DFT results

Zr2Si3C3Sn2 (P3m1) was studied in rev-vdW-DF2, where its unit cell volume (10 atoms) equals 165.1 Å³.
MnNi₄Al₃ (Im3̄m) was studied in r2SCAN, where its unit cell volume equals 189.9 Å³ and its number of formula units Z equals 2.
Sb3AsP12 (R3m) was studied in r²SCAN+rVV10, where its unit cell volume (hexagonal axes, Z = 3) equals 1033 Å³ and its volume per atom equals 21.53 Å³.
Ti7WN8 (Fm-3m) was studied in r²SCAN+rVV10, where its unit cell volume (64 atoms) equals 607.4 Å³ and its volume per atom equals 9.490 Å³.
B4 MgSe was studied in r²SCAN+rVV10, where its unit cell volume equals 104.2 Å³ and its number of atoms in the cell equals 4.
BaNbRhO₆ (P312) was studied in SevenNet-0 (machine-learned potential), where its unit cell volume (9 atoms) equals 143.1 Å³.
Ni₂InSn (Fm3̄m) was studied in PBEsol, where its unit cell volume (Z = 4) equals 246.2 Å³.
Within r²SCAN+rVV10, Ba2GeTe2Se2 (Pnma) is found to have a unit cell volume (28 atoms) of 974.7 Å³ and a volume per atom of 34.81 Å³.